First-principles data

We ran HSE03 on Pt2ZnGe2 (space group P-3m1) and found that its unit cell volume is 84.40 Å³ and its number of formula units Z is 1.
When cubic Zn₃V (space group Pm3̄m) is calculated with vdW-DF-C09, the unit-cell volume is 52.73 Å³ and the number of atoms in the cell is 4.
We ran PET-OMat-S (machine-learned potential) on Ba2TiSnO6 (space group Fm-3m) and found that its unit-cell volume (Z = 4) is 555.9 Å³.
We ran PET-MAD-S 1.6+D3(BJ) (machine-learned potential) on tetragonal In₄GeSb₂Se (space group I4̄2m) and found that its cell volume V is 506.7 Å³, its number of formula units Z is 2 and its volume per atom is 31.67 Å³.
When orthorhombic Ir₂Mn (space group Cmmm) is calculated with r2SCAN+rVV10, the cell volume is 165.0 Å³ and the number of formula units Z is 4.
We ran r2SCAN+rVV10 on orthorhombic BSBr (space group P2₁2₁2₁) and found that its cell volume is 280.9 Å³, its number of formula units Z is 4 and its volume per atom is 23.41 Å³.
When tetragonal Hf₃Sb (space group I4̄) is calculated with DFT-r2SCAN, the cell volume (32 atoms) is 710.7 Å³.
When trigonal CoCl₃ (cobalt trichloride) (space group P3̄1m) is calculated with r2SCAN+rVV10, the unit cell volume is 162.7 Å³ and the number of formula units Z is 2.
We ran PET-OMAD-S (machine-learned potential) on trigonal AlScYN₃ (space group P3m1) and found that its unit cell volume is 67.24 Å³, its number of atoms in the cell is 6 and its volume per atom is 11.21 Å³.
We ran DFT-PBE on monoclinic In₂Cd₃SiO₈ (space group Cm) and found that its unit cell volume (28 atoms) is 386.4 Å³ and its volume per atom is 13.80 Å³.
We ran DFT-PBEsol on tetragonal RuMo₂ (space group P4/mmm) and found that its unit cell volume is 88.88 Å³ and its number of atoms in the cell is 6.
When hexagonal FeHfSb (space group P6₃mc) is calculated with DFT-PBEsol, the unit cell volume (Z = 2) is 104.6 Å³.
When Sn5S4Te (space group R-3m) is calculated with DFT (LDA), the unit cell volume (hexagonal axes) is 733.8 Å³ and the number of atoms in the cell is 30.
We ran MACE-MPA-0 (machine-learned potential) on rhombohedral NbTaLi₂O₆ (space group R3) and found that its unit cell volume (hexagonal axes) is 329.3 Å³ and its number of formula units Z is 3.
We ran DFT-PBE on VNiSi (space group P-62m) (remark: not the ground state) and found that its conventional cell volume (Z = 3) is 110.8 Å³.
We ran PET-OMat-S (machine-learned potential) on orthorhombic Pb₅S₂Se₃ (space group Immm) and found that its unit-cell volume is 576.8 Å³ and its number of formula units Z is 2.
We ran DFT-r2SCAN on tetragonal CoGe₂ (cobalt digermanide) (space group I4/mcm) and found that its unit cell volume (12 atoms) is 164.0 Å³.
We ran r2SCAN+rVV10 on tetragonal CdAs₂ (cadmium diarsenide) (space group I4₁22) and found that its cell volume V is 298.8 Å³ and its number of atoms in the cell is 12.
We ran SevenNet-l3i5 (machine-learned potential) on monoclinic SrAs₃ (strontium triarsenide) (space group C2/m) and found that its conventional cell volume (Z = 4) is 425.5 Å³.
When tetragonal BePbSTe (space group I4̄m2) is calculated with SevenNet-l3i5 (machine-learned potential), the cell volume V is 399.3 Å³, the number of formula units Z is 4 and the volume per atom is 24.96 Å³.
When Bi2Hg3S2Cl8 (space group C2/m) is calculated with DFT (LDA), the unit-cell volume is 752.1 Å³ and the number of atoms in the cell is 30.
When NaCl-type lanthanum monoarsenide is calculated with DFT-PBE, the volume of the unit cell (Z = 4) is 237.5 Å³.
We ran DFT-PBEsol on hexagonal ZrHfCSe (space group P6̄m2) and found that its unit-cell volume is 125.7 Å³ and its number of atoms in the cell is 8.
When SnSi2Ge3 (space group Cm) is calculated with PET-OMAD-S (machine-learned potential), the volume of the unit cell (24 atoms) is 562.7 Å³ and the volume per atom is 23.44 Å³.
We ran DFT-r2SCAN on rhombohedral PbSnB₂O₆ (space group R3̄) and found that its unit cell volume (hexagonal axes) is 363.6 Å³ and its number of formula units Z is 3.
We ran DFT-HSE06 on tetragonal HgTa₈ (space group I4/mmm) and found that its cell volume is 329.0 Å³ and its number of atoms in the cell is 18.
When orthorhombic ordered Cs₀.₅Na₀.₅AuS (space group Cmme) is calculated with r2SCAN+rVV10, the volume of the unit cell is 646.1 Å³ and the number of atoms in the cell is 24.
We ran DFT-r2SCAN on rhombohedral ScCd₃Cs₂F₁₂ (space group R3̄m) and found that its unit cell volume (hexagonal axes, 54 atoms) is 1031 Å³ and its volume per atom is 19.09 Å³.
When orthorhombic AlK₂BrCl₄ (space group Pbcm) is calculated with r2SCAN+rVV10, the unit-cell volume is 1007 Å³ and the number of formula units Z is 4.
When SmCoCu4Cd (space group R-3m) is calculated with DFT-PBE, the cell volume V (hexagonal axes) is 660.7 Å³ and the number of formula units Z is 6.
When diamond-cubic Ge (space group Fd-3m) is calculated with Tersoff (force field), the unit cell volume is 181.0 Å³ and the number of atoms in the cell is 8.
When cubic In₂Mg₆N (space group Fm3̄m) is calculated with DFT-HSE06, the cell volume is 697.2 Å³, the number of formula units Z is 4 and the volume per atom is 19.37 Å³.